{"compound": "Ta9B8", "space_group": "I-4m2", "method": "DFT-r2SCAN", "formation energy [eV/atom]": -0.82}
{"compound": "YLaO2", "space_group": "R-3m", "method": "GAM", "formation energy [eV/atom]": -2.50}
{"compound": "ordered Hg0.5Cd0.5SiP2", "space_group": "I-4", "method": "r²SCAN+rVV10", "formation energy [eV/atom]": -0.20}
{"compound": "La6Bi2AsSe3", "space_group": "C2/m", "method": "r²SCAN+rVV10", "formation energy [eV/atom]": -1.87}
{"compound": "Cr2P3TeO12", "space_group": "Cc", "method": "r²SCAN+U", "formation energy [eV/atom]": -2.17}
{"compound": "Pt2Sr3", "space_group": "R-3", "method": "DFT-r2SCAN", "formation energy [eV/atom]": -0.81}
{"compound": "MgKSb", "space_group": "P4/nmm", "method": "DFT-PBEsol", "formation energy [eV/atom]": -0.60}
{"compound": "Co3RhTi4", "space_group": "P4/mmm", "method": "DFT-PBEsol", "formation energy [eV/atom]": -0.49}
{"compound": "InNaRb2Cl4", "space_group": "P2/m", "method": "DFT-r2SCAN", "formation energy [eV/atom]": -1.83}
{"compound": "Sr5P9", "space_group": "Fdd2", "method": "DFT-r2SCAN", "formation energy [eV/atom]": -0.97}
{"compound": "Li2Al2SiS6", "space_group": "Cc", "method": "DFT-r2SCAN", "formation energy [eV/atom]": -1.28}
{"compound": "Ga2Zn2Ba2Sr", "space_group": "R-3m", "method": "OFR2", "remark": "doubtful: it includes the strain energy of another functional's geometry", "formation energy [eV/atom]": -0.35}
{"compound": "Nb6As7", "space_group": "P-6m2", "method": "DFT-r2SCAN", "formation energy [eV/atom]": -0.68}
{"compound": "AlNdGe", "space_group": "I4_1md", "method": "DFT-r2SCAN", "formation energy [eV/atom]": -0.78}
{"compound": "Ag2W2O7 (silver pyrotungstate)", "space_group": "P-1", "method": "DFT-r2SCAN", "formation energy [eV/atom]": -1.75}
{"compound": "Au2PtCoLa6", "space_group": "P2_1/c", "method": "DFT-r2SCAN", "formation energy [eV/atom]": -0.60}
{"compound": "Zn6PtRh", "space_group": "Pmm2", "method": "DFT-r2SCAN", "formation energy [eV/atom]": -0.39}
{"compound": "KCo4Te4", "space_group": "Amm2", "method": "DFT-r2SCAN", "formation energy [eV/atom]": -0.22}
{"compound": "PdLaGe", "space_group": "P4/nmm", "method": "DFT-r2SCAN", "formation energy [eV/atom]": -0.86}
{"compound": "Al4InN2As3", "space_group": "R3m", "method": "DFT-HSE06", "formation energy [eV/atom]": -0.42}
{"compound": "MnCaC", "space_group": "P4/nmm", "method": "DFT-r2SCAN", "formation energy [eV/atom]": -0.10}
{"compound": "Au6Cs4S5", "space_group": "P31m", "method": "r²SCAN+rVV10", "formation energy [eV/atom]": -0.74}
{"compound": "LaBS3", "space_group": "C2/m", "method": "DFT-r2SCAN", "formation energy [eV/atom]": -1.46}
{"compound": "UO2(H2PO2)2·H2O", "space_group": "P2_1/c", "method": "r²SCAN+rVV10", "formation energy [eV/atom]": -1.65}
{"compound": "MnCe3Li3Se8", "space_group": "R-3m", "method": "DFT-r2SCAN", "formation energy [eV/atom]": -1.64}
{"compound": "NiEuOSe", "space_group": "P4/nmm", "method": "DFT-r2SCAN", "formation energy [eV/atom]": -1.82}
{"compound": "CaGa2O4", "space_group": "Pna21", "method": "PBE0", "formation energy [eV/atom]": -2.34}
{"compound": "Ti2Re", "space_group": "P-3m1", "method": "DFT-r2SCAN", "formation energy [eV/atom]": -0.33}
{"compound": "CsCl-type MnV", "method": "DFT-r2SCAN", "formation energy [eV/atom]": -0.22}
{"compound": "AlTaTi2", "space_group": "Cmcm", "method": "DFT-r2SCAN", "formation energy [eV/atom]": -0.27}
{"compound": "Cs4B5C25", "space_group": "Amm2", "method": "DFT-r2SCAN", "formation energy [eV/atom]": -0.14}
{"compound": "YbRbBr3", "space_group": "Pm-3m", "method": "DFT-PBEsol", "formation energy [eV/atom]": -2.12}